DFT results

| Crystal | Symmetry | Case | Method | Lattice thermal conductivity κL of an individual 100 nm crystallite along the a axis [W/(m K)] | Grain-interior phonon thermal conductivity parallel to b at 100 nm grain size [W/(m K)] | Lattice contribution to the thermal conductivity along c within one grain of size 100 nm [W/(m K)] |
|---|---|---|---|---|---|---|
| Ba4NiSbO8 | Cmmm | absolute temperature 600 K | r2SCAN+U | 2.2 | 1.5 | 2.2 |
| Ga2GeS | I-42d | absolute temperature 300 K | r²SCAN | 4.7 | 4.7 | 4.5 |
| BaZnOTe | P6_3mc | absolute temperature 300 K | r2SCAN+rVV10 | 2.8 | 2.8 | 1.4 |
| rhombohedral strontium monouranate | - | absolute temperature 300 K | r²SCAN | 6.1 | 6.1 | 5.2 |